Q: What does r2SCAN give for Co1 Ni1 Zn2 (I4/mmm)?
A: The formation energy is -0.1 eV/atom.

Task: estimate the r2SCAN+D4 result for sodium iodide (Fm-3m).
Answer: isotropic shear modulus 10.5 GPa, isotropic Young's modulus 26.4 GPa, isotropic Poisson's ratio 0.254, elastic constant C11 37.8 GPa, elastic constant C12 8.0 GPa and elastic constant C13 8.0 GPa
In experiments on it, the shear modulus is 8.4 GPa, the Young's modulus is 22 GPa, the Poisson's ratio is 0.28, the C11 is 30.3 GPa (295 K) and the C12 is 8.8 GPa (NaCl structure, single crystal, 298 K, adiabatic, ultrasonic).

Task: estimate the BLYP result for Cl4 Li2 Mg1 (Cmmm) (remark: doubtful: it includes the strain energy of another functional's geometry).
Answer: formation energy -1.9 eV/atom

Q: What does WC give for Co1 Fe3 Ni2 (C2/m)?
A: The density of states within about 0.4 eV of the Fermi level is 1.192 states/eV per atom, the spin polarisation near the Fermi level is -9.66 % and the largest spin moment on one atom is 2.504 μB.

Q: What does r2SCAN give for barium tungstate (I4_1/amd)?
A: The rms displacement along one axis at 298 K (Ba) is 0.116 Å, the rms displacement along one axis at 298 K (W) is 0.113 Å and the rms displacement along one axis at 298 K (O) is 0.152 Å.

Q: What does r2SCAN+U give for Cr1 O7 Rb1 V2 (P2/c)?
A: The bulk over shear modulus is 1.61, the longitudinal sound speed is 5.51 km/s, the transverse sound speed is 3.21 km/s, the mean sound speed is 3.56 km/s, the Debye temperature is 457 K and the minimum lattice thermal conductivity is 1.2 W/(m K).

Task: estimate the PBEsol result for Ge2 Ni1 Ru1 Sr1 (I-4m2) (+1.5% biaxial strain in the (001) plane).
Answer: density of states within about 0.2 eV of the Fermi level 0.455 states/eV per atom, energy relative to the unstrained cell 4.677 meV/atom and mean in-plane stress, positive in tension 2.631 GPa

Q: What does r2SCAN + spin-orbit coupling give for TaP (I41md) (remark: The undoped crystal's own electrons and holes change the coefficient by 10 μV/K or more up to 10²⁰ per cm³ at 300 K, up to 10²⁰ at 600 K and up to 10²¹ at 900 K, and the second set's often at heavier doping and lower temperature too. Those values, of which some even have their sign reversed, hang on the overlap, and on giving electrons and holes the same relaxation time. r2SCAN can close a real gap. HSE06 gives these bands no gap)?
A: The undoped conductivity over relaxation time (300 K) is 17 ×10¹⁸ per Ω m s, the undoped conductivity over relaxation time (600 K) is 29 ×10¹⁸ per Ω m s and the undoped conductivity over relaxation time (900 K) is 42 ×10¹⁸ per Ω m s.

Q: What does r2SCAN give for Cu3 Ni1 (Cmmm) (remark: without LO-TO splitting)?
A: The highest zone-center phonon frequency is 278 cm-1.

Task: estimate the r2SCAN result for Re1 Si4 W7 (P4mm).
Answer: formation energy -0.2 eV/atom

Task: estimate the r2SCAN + spin-orbit coupling result for hole transport in B4 Bi1 H3 O9 (P-1).
Answer: Seebeck coefficient at 300 K (doping 1e+18 per cm³) 681 μV/K, Seebeck coefficient at 300 K (doping 1e+19 per cm³) 483 μV/K, Seebeck coefficient at 300 K (doping 1e+20 per cm³) 284 μV/K and Seebeck coefficient at 300 K (doping 1e+21 per cm³) 91 μV/K

Q: What does r2SCAN give for Cu1 Sb4 U2 (P-4m2)?
A: The states at the Fermi level is 0.56 per eV per atom.

Q: What does PBEsol give for chalcopyrite CuBSe2 (-3% biaxial strain in the (100) plane) (remark: without LO-TO splitting)?
A: The highest zone-center phonon frequency is 608 cm-1.

Q: What does r2SCAN + spin-orbit coupling give for Ag2InBS4 (I-4)?
A: The undoped conductivity over relaxation time (a, 900 K) is 0.0011 ×10¹⁸ per Ω m s and the undoped conductivity over relaxation time (c, 900 K) is 0.00099 ×10¹⁸ per Ω m s.

Task: estimate the r2SCAN result for Au3 Ca2 Ga4 Sb1 (P-4m2).
Answer: plasma frequency 4.72 eV, rms Fermi velocity 7.69 ×10⁵ m/s, resistivity times mean free path 17.7 ×10⁻¹⁶ Ω m², lowest plasma frequency 3.46 eV, highest plasma frequency 5.23 eV and resistivity times mean free path along best axis 14.4 ×10⁻¹⁶ Ω m²

Task: estimate the r2SCAN result for Ag2 Ca1 S4 Si1 (I222).
Answer: elastic constant (C11) 103 GPa, elastic constant (C12) 37.9 GPa, elastic constant (C13) 50.3 GPa, elastic constant (C22) 72.0 GPa, elastic constant (C23) 32.0 GPa and elastic constant (C33) 51.2 GPa

Task: estimate the r2SCAN result for Cs3 H7 W1 (Fmm2).
Answer: volume 19 Å³/atom

Task: estimate the HISS result for a (100) surface slab of Al1 Ca2 F8 (about 13 Å thick (on the ordered crystal's own axes), with Ba for the outermost Ca).
Answer: calculated band gap 0.0 eV

Task: estimate the PBEsol result for As1 Ga4 N3 (P-43m).
Answer: highest zone-centre vibration of the computed cell 518.5 cm⁻¹ and energy of mixing from GaAs and GaN in the F-43m structure 290.6 meV/atom

Q: What does PBEsol give for Br4 Cl1 I1 La2 (Amm2) (at 1 GPa)?
A: The lowest optical phonon at the zone centre (negative if imaginary) is 53.72 cm⁻¹, the mean electronic relative permittivity is 4.892 and the long-wavelength refractive index (mean over directions) is 2.212.

Task: estimate the r2SCAN result for Ca2 Ga5 Rh3 (Ibam).
Answer: nearest neighbours (Rh–Ga) 2.47 Å and nearest neighbours (Ca–Rh) 3.00 Å

Task: estimate the PBEsol result for substitutional C on the O site in ceria (CeO2) (3.85% C).
Answer: net spin moment of the cell 2 μB

Task: estimate the r2SCAN result for L12 ScIr3.
Answer: density 17.16 g/cm³, energy above competing phases 6 meV/atom, cohesive energy 7.01 eV/atom and states at Fermi level 1.07 per eV per atom

Task: estimate the r2SCAN result for Ca1 La2 N2 (Immm).
Answer: states at the Fermi level per eV per atom of its element (Ca 3d) 0.26, states at the Fermi level per eV per atom of its element (La 5d) 0.49, states at the Fermi level per eV per atom of its element (La 4f) 0.054 and states at the Fermi level per eV per atom of its element (N 2p) 0.061